crystal, space group, case, theory, result
Cd6TeS3Se2, Cm, "+1% biaxial strain in the (001) plane, other dimensions held", DFT (r2SCAN), "energy relative to the unstrained cell 1.949 meV/atom; mean in-plane stress, positive in tension 1.107 GPa"
Ga6P4SbAs, Pm, "-3.6% biaxial strain in the (001) plane, other dimensions held", GFN1-xTB (tight binding), "energy relative to the unstrained cell 33.48 meV/atom; mean in-plane stress, positive in tension -6.877 GPa"
RhCo, P-3m1, +1% uniaxial strain along [11-20], SevenNet-0 (machine-learned potential), "energy relative to the unstrained cell 0.673 meV/atom; uniaxial stress, positive in tension 1.669 GPa"
c-boron nitride, -, uniaxially strained by -2% along [110], SevenNet-0 (machine-learned potential), "energy relative to the unstrained cell 4.705 meV/atom; uniaxial stress, positive in tension -12.85 GPa"
rutile iridium oxide, -, +2.4% biaxial (001) strain at constant perpendicular cell length, MACE-MPA-0 (machine-learned potential), "energy relative to the unstrained cell 20.10 meV/atom; mean in-plane stress, positive in tension 11.45 GPa"
ordered Cd0.5Zn0.5O, R3m, biaxially strained by +1% in the (0001) plane, PET-OMat-S (machine-learned potential), "energy relative to the unstrained cell 1.373 meV/atom; mean in-plane stress, positive in tension 1.509 GPa"
graphite (carbon), P6_3/mmc, strained +1.5% in shear between [1-100] and [11-20], GFN1-xTB (tight binding), energy relative to the unstrained cell 2.315 meV/atom; shear stress 5.963 GPa
Au5Sn, R32, "+2.4% uniaxial strain along [0001], other dimensions held", MACE-MPA-0 (machine-learned potential), "energy relative to the unstrained cell 3.609 meV/atom; uniaxial stress, positive in tension 2.401 GPa"